Crystal & Space group & Theory & Result & measured \\
\hline
VS₂ (vanadium disulfide) & #166 & r2SCAN+rVV10 & energy above hull (E_hull) 34 meV atom⁻¹; cohesive energy E_c 4.73 eV/atom; DOS at the Fermi level 0.17 per eV per atom; bare Sommerfeld coefficient 1.20 mJ/(mol K²); D_calc 3.52 g/cm³ & - \\
LaIr₂Si & #63 & DFT-r2SCAN & energy above hull (E_hull) 0.0 meV atom⁻¹; cohesive energy E_c 6.78 eV/atom; DOS at the Fermi level 0.40 per eV per atom; bare Sommerfeld coefficient 3.80 mJ/(mol K²); D_calc 12.05 g/cm³; spin-orbit-corrected formation energy per atom -1.051 eV/atom & - \\
FeNbTe5 & P21/m & r2SCAN+rVV10 & energy above hull (E_hull) 37 meV atom⁻¹; cohesive energy E_c 3.73 eV/atom; DOS at the Fermi level 0.37 per eV per atom; bare Sommerfeld coefficient 6.09 mJ/(mol K²); D_calc 6.85 g/cm³; spin-orbit-corrected formation energy per atom -0.263 eV/atom & - \\
YbRe₂ & #194 & DFT-r2SCAN & energy above hull (E_hull) 0.0 meV atom⁻¹; cohesive energy E_c 5.82 eV/atom; DOS at the Fermi level 1.16 per eV per atom; bare Sommerfeld coefficient 8.22 mJ/(mol K²); D_calc 16.75 g/cm³; spin-orbit-corrected formation energy per atom -0.161 eV/atom & - \\
D019 YMg₃ & - & DFT-r2SCAN & energy above hull (E_hull) 9 meV atom⁻¹; cohesive energy E_c 2.40 eV/atom; DOS at the Fermi level 0.77 per eV per atom; bare Sommerfeld coefficient 7.24 mJ/(mol K²); D_calc 2.68 g/cm³ & - \\
Sc₂NiAu & #225 & DFT-r2SCAN & energy above hull (E_hull) 45 meV atom⁻¹; cohesive energy E_c 4.65 eV/atom; DOS at the Fermi level 0.70 per eV per atom; bare Sommerfeld coefficient 6.64 mJ/(mol K²); D_calc 8.14 g/cm³; spin-orbit-corrected formation energy per atom -0.645 eV/atom & - \\
YMgIr & #62 & DFT-r2SCAN & energy above hull (E_hull) 0.0 meV atom⁻¹; cohesive energy E_c 5.03 eV/atom; DOS at the Fermi level 0.42 per eV per atom; bare Sommerfeld coefficient 2.94 mJ/(mol K²); D_calc 8.27 g/cm³; spin-orbit-corrected formation energy per atom -0.690 eV/atom & - \\
Sr₄Mg₃ & #139 & DFT-r2SCAN & energy above hull (E_hull) 61 meV atom⁻¹; cohesive energy E_c 1.77 eV/atom; DOS at the Fermi level 0.90 per eV per atom; bare Sommerfeld coefficient 14.91 mJ/(mol K²); D_calc 2.50 g/cm³ & - \\
MgRhGa₄ & #51 & DFT-r2SCAN & energy above hull (E_hull) 31 meV atom⁻¹; cohesive energy E_c 3.44 eV/atom; DOS at the Fermi level 0.21 per eV per atom; bare Sommerfeld coefficient 3.06 mJ/(mol K²); D_calc 6.66 g/cm³ & - \\
Y₅Cu & #12 & DFT-r2SCAN & energy above hull (E_hull) 67 meV atom⁻¹; cohesive energy E_c 4.10 eV/atom; DOS at the Fermi level 0.88 per eV per atom; bare Sommerfeld coefficient 12.42 mJ/(mol K²); D_calc 4.80 g/cm³ & - \\
ScRuZn2 & I4/mmm & DFT-r2SCAN & energy above hull (E_hull) 0.0 meV atom⁻¹; cohesive energy E_c 3.75 eV/atom; DOS at the Fermi level 0.34 per eV per atom; bare Sommerfeld coefficient 3.20 mJ/(mol K²); D_calc 7.68 g/cm³ & - \\
ScTi & #38 & DFT-r2SCAN & energy above hull (E_hull) 80 meV atom⁻¹; cohesive energy E_c 4.28 eV/atom; DOS at the Fermi level 1.06 per eV per atom; bare Sommerfeld coefficient 4.98 mJ/(mol K²); D_calc 3.68 g/cm³ & - \\
Sc₄CNSe₂ & #10 & DFT-r2SCAN & energy above hull (E_hull) 45 meV atom⁻¹; cohesive energy E_c 5.86 eV/atom; DOS at the Fermi level 0.29 per eV per atom; bare Sommerfeld coefficient 5.52 mJ/(mol K²); D_calc 4.77 g/cm³ & - \\
Fe₇Si & #139 & DFT-r2SCAN & energy above hull (E_hull) 4 meV atom⁻¹; cohesive energy E_c 4.79 eV/atom; DOS at the Fermi level 0.53 per eV per atom; bare Sommerfeld coefficient 10.08 mJ/(mol K²); D_calc 7.55 g/cm³ & Fe7Si (phase not stated): density 7.49 g/cm³ (initial density of shock-wave samples) \\
Ti₅MoAl₂ & #139 & DFT-r2SCAN & energy above hull (E_hull) 44 meV atom⁻¹; cohesive energy E_c 4.81 eV/atom; DOS at the Fermi level 0.47 per eV per atom; bare Sommerfeld coefficient 8.96 mJ/(mol K²); D_calc 4.92 g/cm³ & - \\
CoNi₂Ga₃ & #123 & DFT-r2SCAN & energy above hull (E_hull) 54 meV atom⁻¹; cohesive energy E_c 4.06 eV/atom; DOS at the Fermi level 0.38 per eV per atom; bare Sommerfeld coefficient 5.40 mJ/(mol K²); D_calc 8.98 g/cm³ & - \\